DFT results

According to r2SCAN meta-GGA, BaMgAuZn (space group R3m) has a volume of the conventional unit cell (hexagonal axes, 12 atoms) of 328.9 Å³ and a volume per atom of 27.40 Å³.